In5P3S3 (space group Pmm2)
functional: r2SCAN+rVV10
me* (DOS): 0.15 m_0
conduction band effective density of states Nc at 300 K: 1.5e+18 cm^-3
energy separation between the two lowest conduction bands: 1.03 eV
hole mass: 1.5 m_0
mdh*: 3.1 m_0
Nv at 300 K: 1.4e+20 cm^-3

K2ScCrO4 (space group P2/m, no. 10)
functional: r2SCAN+U
me* (DOS): 2.1 m_0
conduction band effective density of states Nc at 300 K: 7.4e+19 cm^-3
energy of the next same-spin conduction band above the lowest conduction band: 0.26 eV
hole mass: 6.5 m_0
mdh*: 10 m_0
Nv at 300 K: 8.2e+20 cm^-3